compound  space group  method  result
HfMnCoSn  F-43m  HISS  cell volume V (16 atoms) 234.5 Å³
magnesium platinum gold oxide MgPtAu₂O₄  P2/m, no. 10  DFT-r2SCAN  cell volume V (8 atoms) 102.2 Å³; volume per atom 12.77 Å³
tin oxide Sn₃O₄  P4₂/mbc, no. 135  DFT-r2SCAN  unit cell volume 468.7 Å³; number of atoms in the cell 28
Hg₂Se₂Te₃Zn₃  R3m, no. 160  Stillinger-Weber (force field)  volume of the conventional unit cell (hexagonal axes) 840.8 Å³; number of atoms in the cell 30
MgPtCu₂ intermetallic  P4/mmm, no. 123  TM  conventional cell volume (Z = 1) 53.28 Å³
Ti₄Mn₃Ga intermetallic  Pmmm, no. 47  DFT-r2SCAN  unit cell volume 115.6 Å³; number of atoms in the cell 8
YInSeS  R3m  r²SCAN+rVV10  cell volume (hexagonal axes, 12 atoms) 325.0 Å³
HgScAu intermetallic  P6̄2m, no. 189  DFT-HSE06  volume of the conventional unit cell 181.4 Å³; number of atoms in the cell 9